Calculated properties

## La2Rh3Bi2 (space group Pmmn)
Meep, on r²SCAN+rVV10 results
WGP extinction ratio at 365 nm: 28.2 dB
WGP transmission T (λ = 365 nm): 65 %

## HfTiAl (space group P63/mmc), gap: HSE06, wavelength: 365, period: 100, width: 30, height: 150
Meep, on PBEsol results
WGP extinction ratio at 365 nm: 33.2 dB
WGP transmission T (λ = 365 nm): 66 %